KO<sub>4</sub>Br (I4<sub>1</sub>/a) by PBE -> volume of the conventional unit cell 427.2 Å³, number of atoms in the cell 24, volume per atom 17.80 Å³
SrGa<sub>3</sub>Si<sub>3</sub> (Pm-3n) by r2SCAN -> conventional cell volume 322.8 Å³, number of formula units Z 2
Ca<sub>2</sub>YTe<sub>3</sub> (P-3m1) by TM -> cell volume 181.6 Å³, number of formula units Z 1, volume per atom 30.26 Å³
Cs<sub>3</sub>LaBi<sub>2</sub> (Ibam) by r2SCAN+rVV10 -> conventional cell volume 1298 Å³, number of atoms in the cell 24, volume per atom 54.08 Å³
Ba<sub>3</sub>ZnO<sub>4</sub> (R-3c) by r2SCAN+rVV10 -> unit cell volume (hexagonal axes, Z = 6) 880.8 Å³, volume per atom 18.35 Å³
NpNi<sub>2</sub>Si<sub>2</sub> (I4/mmm) by PET-OMat-S (machine-learned potential) -> unit cell volume (Z = 2) 148.9 Å³
SrCa3Ge4 (Cm) by PBEsol -> unit cell volume 400.4 Å³, number of atoms in the cell 16, volume per atom 25.02 Å³
chalcopyrite AgGaSe<sub>2</sub> by PBEsol -> unit cell volume (16 atoms) 399.5 Å³
Ag2In (Cmcm) by r2SCAN+rVV10 -> conventional cell volume 222.2 Å³, number of atoms in the cell 12
Cs2PbSnCl6 (P4/mmm) by PBE -> cell volume (Z = 1) 368.2 Å³, volume per atom 36.82 Å³
AgPS3 (C2/m) by PBE -> unit cell volume 506.7 Å³, number of atoms in the cell 20
Ba<sub>2</sub>GeSe<sub>4</sub> (P2<sub>1</sub>/m) by LDA -> volume of the conventional unit cell 403.3 Å³, number of atoms in the cell 14
CsLiZnTe<sub>2</sub> (I-4m2) by r2SCAN+rVV10 -> volume of the conventional unit cell 307.1 Å³, number of formula units Z 2
Sr<sub>2</sub>ZnWO<sub>6</sub> (Fm-3m) by LDA -> volume of the unit cell (40 atoms) 485.5 Å³, volume per atom 12.14 Å³
CSi<sub>7</sub> (Amm2) by r2SCAN -> unit cell volume 279.2 Å³, number of atoms in the cell 16, volume per atom 17.45 Å³
Al<sub>2</sub>N (P3m1) by r2SCAN -> unit cell volume (12 atoms) 154.0 Å³
InBSb<sub>2</sub> (R3m) by PET-OMat-S (machine-learned potential) -> unit cell volume (hexagonal axes) 311.5 Å³, number of atoms in the cell 12
Y<sub>2</sub>Ge (P-62m) by r2SCAN -> volume of the unit cell 232.7 Å³, number of formula units Z 3
LaIn<sub>3</sub> (Pm-3m) by PBE -> conventional cell volume (4 atoms) 110.4 Å³
Ga5P3Sb2 (R3m) by PET-OMAD-S (machine-learned potential) -> volume of the conventional unit cell (hexagonal axes, 30 atoms) 696.7 Å³
Y<sub>5</sub>BSe<sub>4</sub> (I4/m) by r2SCAN -> volume of the conventional unit cell 465.2 Å³, number of atoms in the cell 20
Ba<sub>2</sub>ZrPbO<sub>6</sub> (I4/m) by PBEsol -> unit-cell volume 299.9 Å³, number of atoms in the cell 20
Cs5KSb2 (P-6m2) by SevenNet-0 (machine-learned potential) -> conventional cell volume (8 atoms) 436.0 Å³
InSb<sub>3</sub>Te<sub>6</sub> (R3m) by PBE+D3(BJ) -> unit cell volume (hexagonal axes) 932.3 Å³, number of atoms in the cell 30